NbRu2Al in Fm-3m by optB88-vdW → unit cell volume 239.2 Å³, number of atoms in the cell 16, volume per atom 14.95 Å³
hexagonal aluminium orthophosphate in No. 180 by MACE-MPA-0 (machine-learned potential) → unit cell volume (Z = 3) 263.6 Å³